Computed values

[r2SCAN+rVV10] I4/mmm TiH2(101) on P63mc AlN(0001)A, fit 2 (remark: this method failed a lab check: work of separation): W_sep = 2.58 J m⁻²
[r2SCAN+rVV10] Pd20Te7(11-20)/Cu(100): W_sep = 2.82 J m⁻², d_min (film–substrate) = 2.51 Å, ΔΦ (Pd20Te7 relative to Cu) = 0.294 eV
[r2SCAN+rVV10] Ca(100)/Ba3Nb2O8(01-12), coincidence cell 2 (remark: this method failed a lab check: work of separation): W_sep = 0.740 J m⁻²
[r2SCAN+rVV10] Pt(111)/SrHg(111): W_sep = 2.83 J m⁻², d_min (film–substrate) = 2.77 Å, ΔΦ (Pt relative to SrHg) = 2.80 eV
[r2SCAN+rVV10] Pt(110)/PtAl(110): W_sep = 4.51 J m⁻², d_min (film–substrate) = 2.41 Å, ΔΦ (Pt relative to PtAl) = 0.698 eV
[r2SCAN+rVV10] PbS(100)/GaAs(110): W_sep = 0.39 J m⁻², d_min (film–substrate) = 2.39 Å, potential step due to the interface dipole = -0.87 eV
[r2SCAN+rVV10] cubic GaN(110)/NaF(100), coincidence cell 2: W_sep = 0.525 J m⁻², d_min (film–substrate) = 1.98 Å, potential step due to the interface dipole = 1.80 eV
[r2SCAN+rVV10] V2O5(001)/AgGaTe2(101): W_sep = 0.28 J m⁻², d_min (film–substrate) = 1.97 Å, potential step due to the interface dipole = 1.95 eV
[r2SCAN+rVV10] Fd-3m Mg2GeO4(111) on Immm Li2PdO2(011): W_sep = 2.29 J m⁻², d_min (film–substrate) = 1.82 Å, potential step due to the interface dipole = -1.28 eV
[r2SCAN+rVV10] Pnma PdSi(011) on Fm-3m ScSb(100): W_sep = 1.31 J m⁻², d_min (film–substrate) = 2.62 Å, ΔΦ (PdSi relative to ScSb) = 0.519 eV
[r2SCAN+rVV10] ZrGe2(021)/Sb2Te3(0001) (remark: this method failed a lab check: work of separation): W_sep = 0.451 J m⁻²
[r2SCAN+rVV10] TlF3(010)/BaAgP(10-12): W_sep = 2.26 J m⁻², d_min (film–substrate) = 2.35 Å
[r2SCAN+rVV10] I4/mmm HfH2(101) on I4/mmm Ba2ZrO4(001) (remark: this method failed a lab check: work of separation): W_sep = 0.94 J m⁻²
[r2SCAN+rVV10] TiAl(101)/Ru(0001): W_sep = 5.02 J m⁻², d_min (film–substrate) = 2.36 Å, ΔΦ (TiAl relative to Ru) = -0.720 eV
[r2SCAN+rVV10] CuTe2Cl (2L): work of separation W_sep = 0.326 J m⁻², shear stiffness = 20.8 GPa/nm, interlayer distance between facing atomic planes = 2.61 Å
[r2SCAN+rVV10] ZnSb2O6(100)/TiO2(100) (P4_2/mnm): W_sep = 2.73 J m⁻², d_min (film–substrate) = 1.91 Å, potential step due to the interface dipole = 0.617 eV
[r2SCAN+rVV10] SrV2O6(100)/SnSb2Te4(0001): W_sep = 0.19 J m⁻², d_min (film–substrate) = 2.87 Å, potential step due to the interface dipole = 1.55 eV
[r2SCAN+rVV10] Pnma Sn2S3(101) on I4/mmm Bi2O2Se(103): W_sep = 0.26 J m⁻², d_min (film–substrate) = 3.19 Å, potential step due to the interface dipole = 0.27 eV
[r2SCAN+rVV10] Fm-3m HfN(100) on Pmc21 InGaN2(010) [wurtzite (10-10)] (remark: this method failed a lab check: work of separation): W_sep = 2.43 J m⁻²
[r2SCAN+rVV10] P213 CoSi(100) on P42/mmc PtS(101) (remark: this method failed a lab check: work of separation): W_sep = 1.83 J m⁻²
[r2SCAN+rVV10] P-3m1 Pr2O3(01-11) on P21/c TaON(100): W_sep = 1.91 J m⁻², d_min (film–substrate) = 1.85 Å, potential step due to the interface dipole = -1.89 eV
[r2SCAN+rVV10] SnO2(110)/Rb2PtS2(013), coincidence cell 3: W_sep = 1.03 J m⁻², d_min (film–substrate) = 1.65 Å, potential step due to the interface dipole = 2.59 eV
[r2SCAN+rVV10] YOF(0001)/La3TaO7(110): W_sep = 1.01 J m⁻², d_min (film–substrate) = 2.21 Å, potential step due to the interface dipole = 1.50 eV
[r2SCAN+rVV10] Ti(0001)/Sc2O3(110) interface (remark: this method failed a lab check: a work of adhesion's change between two substrates): W_sep = 2.07 J m⁻², W_adh (upper limit 2 × metal surface energy) = 2.07 J m⁻², equilibrium contact angle = 98 degrees